Formula	Symmetry	Functional	Result
Ti3NbSi8	Pmm2, orthorhombic	PET-OMAD-S (machine-learned potential)	cell volume (Z = 1) 168.9 Å³
In2PdNi2	P3m1, trigonal	DFT-PBEsol	cell volume (5 atoms) 80.68 Å³; volume per atom 16.14 Å³
zinc-blende AlP	F-43m, cubic	r2SCANh	cell volume 163.2 Å³; number of atoms in the cell 8
Rb3USn2S6	C2/m	r2SCAN+rVV10	cell volume (24 atoms) 674.4 Å³
AlNi2Mg3La3	P-62m, hexagonal	DFT-PBEsol	cell volume 203.0 Å³; number of formula units Z 1
Ni3Co3Pd2Fe	P31m, trigonal	DFT-PBEsol	cell volume (Z = 1) 104.5 Å³
CsRbSeF6	P3m1	DFT-r2SCAN	cell volume (9 atoms) 159.8 Å³
GaCeBa2S5	Cmc21, orthorhombic	r2SCAN+rVV10	cell volume 968.8 Å³; number of formula units Z 4